Simulation summary

Within RPBE, hexagonal AlB2 (P6/mmm) (compare: mixture) is found to have a volume calculated with the RPBE functional of 8.75 Å3/atom and an energy of formation E_f at the RPBE level of -0.035 eV atom⁻¹. Experiment gives it a formation enthalpy of -16 kcal/mol, or -0.231 eV/atom (298 K). monoclinic LiFeW2O8 (C2/c) was studied in r2SCAN+U, where its Li-site V_zz equals -0.02 ×10²¹ V/m², its EFG asymmetry parameter η at the Li site equals 0.81, its magnitude of the Li quadrupole coupling constant equals 0.019 MHz, its highest nuclear quadrupole resonance frequency of lithium equals 0.011 MHz, its Fe-site V_zz equals 2.56 ×10²¹ V/m² and its EFG asymmetry parameter η at the Fe site equals 0.46. CoFeV4O12 (P1) was studied in HSE06, where its highest Fe on-site moment magnitude within atom-centered spheres equals 3.44 Bohr magnetons and its highest Co on-site moment magnitude within atom-centered spheres equals 2.61 Bohr magnetons. kesterite Cu2CdGeS4 was studied in PBEsol+D3, where its theoretical E_g equals 0.46 eV. Experiment gives Cu2CdGeS4 (orthorhombic, Pmn21) a band gap of 2.05 eV.